First-principles data

DFT (r2SCAN) predicts that Ag<sub>2</sub>Se (No. 19) has a lowest optical phonon at the zone centre (negative if imaginary) of 28.55 cm⁻¹, a mean linear thermal expansion coefficient at 300 K of 17.69 10⁻⁶/K, a mean Grüneisen parameter at 300 K of 1.678, a heat capacity at constant pressure at 300 K of 75.30 J/(mol K) and an entropy at 298.15 K of 148.47 J/(mol K). Experimentally, Ag2Se (P212121) has a linear thermal expansion coefficient of 35.4 10⁻⁶/K (α, orthorhombic, 298 K), a heat capacity of 81.76 J/(mol K) (298 K) and a standard entropy of 153.1 J/(mol K) (α, 298 K, second law, from vapour pressures at 1070-1170 K, Knudsen effusion mass spectrometry).
DFT (r2SCAN) predicts that chalcopyrite MgP<sub>2</sub>Si has a lowest optical phonon at the zone centre (negative if imaginary) of 133.2 cm⁻¹, a mean linear thermal expansion coefficient at 300 K of 3.155 10⁻⁶/K, a mean Grüneisen parameter at 300 K of 0.453, a heat capacity at constant pressure at 300 K of 82.80 J/(mol K) and an entropy at 298.15 K of 86.80 J/(mol K).
DFT (PBEsol) gives MgY2Ag (Fm-3m) a lowest optical phonon at the zone centre (negative if imaginary) of 71.72 cm⁻¹, a mean linear thermal expansion coefficient at 300 K of 15.06 10⁻⁶/K, a mean Grüneisen parameter at 300 K of 1.529, a heat capacity at constant pressure at 300 K of 101.28 J/(mol K) and an entropy at 298.15 K of 174.84 J/(mol K).
PET-OMAD-S (machine-learned potential) predicts that InLi<sub>2</sub>Pd (No. 216) has a lowest optical phonon at the zone centre (negative if imaginary) of 142.7 cm⁻¹, a mean linear thermal expansion coefficient at 300 K of 18.88 10⁻⁶/K, a mean Grüneisen parameter at 300 K of 1.553, a heat capacity at constant pressure at 300 K of 92.28 J/(mol K) and an entropy at 298.15 K of 125.48 J/(mol K).